First-principles data

When BiO3Sc (Pnma, No. 62) is calculated with DFT (r2SCAN), the volume of the conventional unit cell is 261.5 Å³ and the number of formula units Z is 4.
We ran r2SCAN+rVV10 on In3IrMg3Ni2 (P-62m, No. 189) and found that its volume of the conventional unit cell (9 atoms) is 151.6 Å³ and its volume per atom is 16.84 Å³.
When ordered Cd0.4Zn0.6O (I-4m2, No. 119) is calculated with DFT (r2SCAN), the unit cell volume is 268.4 Å³ and the number of atoms in the cell is 20.
When barium peroxide (BaO2) (Pnma, No. 62) is calculated with DFT-PBEsol, the unit-cell volume (12 atoms) is 195.0 Å³.